Simulation summary

CsYIn2I4Br2 in P1; r2SCAN; cell volume V (10 atoms): 467.3 Å³
PbGeSn2S3Se in Pm; SOGGA; unit cell volume (8 atoms): 189.7 Å³
cubic BAs; rev-vdW-DF2; volume of the conventional unit cell (8 atoms): 111.3 Å³
Ag2PdO2 in Immm; r2SCAN; cell volume V (10 atoms): 136.4 Å³
BiMgZnInO6 in R3; r2SCAN; unit cell volume (hexagonal axes, 30 atoms): 356.7 Å³; volume per atom: 11.89 Å³
Co2FeAl in Fm-3m; AM05; unit cell volume: 177.5 Å³; number of formula units Z: 4
InAl3O6 in Pm; PBE; cell volume V (10 atoms): 111.5 Å³
Ta4WMo3 in C2/m; r2SCAN; unit cell volume: 534.9 Å³; number of atoms in the cell: 32
MoNi4 in I4/m; HISS; unit cell volume: 110.8 Å³; number of atoms in the cell: 10; volume per atom: 11.08 Å³
Ca3Ag3SbPAs in P-6; MACE-MPA-0 (machine-learned potential); unit cell volume (Z = 1): 202.3 Å³
CaMgP2Te5Se in P1; rev-vdW-DF2; cell volume V: 302.8 Å³; number of formula units Z: 1
CrSbO4 in Cmmm; r2SCAN; conventional cell volume: 129.4 Å³; number of atoms in the cell: 12
FeBe4Zn in F-43m; r2SCAN; cell volume V: 222.0 Å³; number of atoms in the cell: 24; volume per atom: 9.250 Å³
AlBP2 in R3m; PET-OMAD-S (machine-learned potential); unit cell volume (hexagonal axes): 189.3 Å³; number of atoms in the cell: 12; volume per atom: 15.78 Å³
Cs2LiInBi2 in P-4m2; r2SCAN+rVV10; unit cell volume: 224.0 Å³; number of formula units Z: 1; volume per atom: 37.33 Å³
CuAgCrO4 in I-4; PBEsol; cell volume V (Z = 2): 202.9 Å³
Mg2SeTe in I-42d; r2SCAN; unit cell volume: 477.0 Å³; number of formula units Z: 4
LiPS in P2_1/m; PBEsol; unit cell volume (Z = 2): 109.5 Å³
KLaPbF6 in P3; r2SCAN; conventional cell volume: 139.8 Å³; number of atoms in the cell: 9
wurtzite ZnTe; PET-OMat-S+D3(BJ) (machine-learned potential); unit cell volume: 112.9 Å³; number of formula units Z: 2; volume per atom: 28.22 Å³
ZrNCl in R-3m; SevenNet-l3i5+D3(BJ) (machine-learned potential); cell volume V (hexagonal axes, 18 atoms): 312.9 Å³
Ag3SO4F in P-43m; SevenNet-l3i5 (machine-learned potential); unit-cell volume: 131.7 Å³; number of formula units Z: 1
K3RbSn2As4 in Cm; PBEsol; unit cell volume: 678.3 Å³; number of atoms in the cell: 20
Ge7SnSi2 in Imm2; PBEsol; volume of the conventional unit cell: 467.4 Å³; number of formula units Z: 2; volume per atom: 23.37 Å³